Crystal, Symmetry, Case, Theory, Remark, Result
WRu3O8, No. 12, pressurized to 5 GPa, PBEsol+DMFT, -, electronic specific heat coefficient 33.04 mJ/(mol K²)
CaCo2O6, P-31m, "+2.25% uniaxial strain along [11-20], other dimensions held", PBEsol+DMFT, -, electronic specific heat coefficient 92.07 mJ/(mol K²)
Mg4RhNi, I422, -, PBEsol+DMFT, -, electronic specific heat coefficient 6.966 mJ/(mol K²)
RhP3, No. 204, -, DFT-r2SCAN, -, "CV,m at 50 K 6.4 J/(mol K); CV,m at 100 K 28.8 J/(mol K); CV,m at 200 K 66.0 J/(mol K); CV,m at 298 K 81.6 J/(mol K); CV,m at 600 K 94.8 J/(mol K); CV,m at 1000 K 98.0 J/(mol K)"
ordered Sc0.2In0.8N, No. 156, -, "PET-MAD, harmonic, at constant volume, on a structure that the potential relaxed and DFT didn't", -, "lattice specific heat Cv at 298 K (harmonic phonons, ML potential) 38.6 J/(mol K)"
Ni3Sn4 with bismuth occupying 2 out of 12 tin sites, -, -, DFT-r2SCAN, it fails the test of stability, (V_compound − V_elements)/V_elements -13.7 %; enthalpy of formation from the elements -0.183 eV/atom; ΔE vs. competing phases 0.054 eV/atom
La2MnGaO6, No. 14, -, r2SCAN+U, -, "CV,m at 50 K 33 J/(mol K); CV,m at 100 K 89 J/(mol K); CV,m at 200 K 166 J/(mol K); CV,m at 298 K 202 J/(mol K); CV,m at 600 K 235 J/(mol K); CV,m at 1000 K 244 J/(mol K)"
SrZnAl, No. 12, -, DFT-r2SCAN, -, E_above_hull 15 meV atom⁻¹; energy of cohesion 2.56 eV atom⁻¹; total density of states (TDOS) at EF 0.54 per eV per atom; Sommerfeld constant without mass enhancement 3.81 mJ/(mol K²); ρ_calc 4.08 g/cm³
Sr2Ag2In, C2/m, -, DFT-r2SCAN, -, E_above_hull 47 meV atom⁻¹; energy of cohesion 2.70 eV atom⁻¹; total density of states (TDOS) at EF 0.65 per eV per atom; Sommerfeld constant without mass enhancement 7.65 mJ/(mol K²); ρ_calc 5.68 g/cm³
Pd14AgTe, No. 38, -, DFT-r2SCAN, -, E_above_hull 45 meV atom⁻¹; energy of cohesion 3.95 eV atom⁻¹; total density of states (TDOS) at EF 1.15 per eV per atom; Sommerfeld constant without mass enhancement 43.4 mJ/(mol K²); ρ_calc 11.56 g/cm³; formation energy with SOC -0.041 eV atom⁻¹
PdPt12Zn3, No. 123, -, DFT-r2SCAN, -, E_above_hull 0.0 meV atom⁻¹; energy of cohesion 5.09 eV atom⁻¹; total density of states (TDOS) at EF 0.79 per eV per atom; Sommerfeld constant without mass enhancement 29.6 mJ/(mol K²); ρ_calc 18.46 g/cm³; formation energy with SOC -0.276 eV atom⁻¹
NiZr6Br15, No. 229, -, r2SCAN+rVV10, -, E_above_hull 0.0 meV atom⁻¹; energy of cohesion 4.38 eV atom⁻¹; total density of states (TDOS) at EF 0.41 per eV per atom; Sommerfeld constant without mass enhancement 21.3 mJ/(mol K²); ρ_calc 4.93 g/cm³